Simulation summary

- Ag₂Sr in P6/mmm, No. 191: r2SCAN meta-GGA (remark: metallic, and in good metals electrons carry most of the heat) bulk/shear modulus ratio 2.49, longitudinal wave velocity 3.20 km/s, transverse sound velocity 1.64 km/s, mean acoustic wave velocity 1.84 km/s, Debye temperature θD 183 K, minimum lattice thermal conductivity κ_min 0.40 W m-1 K-1
- cubic SrSnO3 in Pm-3m: r2SCAN meta-GGA bulk/shear modulus ratio 1.64, longitudinal wave velocity 6.92 km/s, transverse sound velocity 4.02 km/s, mean acoustic wave velocity 4.46 km/s, Debye temperature θD 559 K, minimum lattice thermal conductivity κ_min 1.5 W m-1 K-1
- Zr₈C₃Bi₂N₃ in P3̄m1, No. 164: r2SCAN meta-GGA (remark: metallic, and in good metals electrons carry most of the heat) bulk/shear modulus ratio 2.00, longitudinal wave velocity 5.87 km/s, transverse sound velocity 3.22 km/s, mean acoustic wave velocity 3.59 km/s, Debye temperature θD 429 K, minimum lattice thermal conductivity κ_min 1.1 W m-1 K-1
- PdPt6Zn in P4/mmm: r2SCAN meta-GGA (remark: metallic, and in good metals electrons carry most of the heat) bulk/shear modulus ratio 3.43, longitudinal wave velocity 4.26 km/s, transverse sound velocity 1.95 km/s, mean acoustic wave velocity 2.20 km/s, Debye temperature θD 265 K, minimum lattice thermal conductivity κ_min 0.75 W m-1 K-1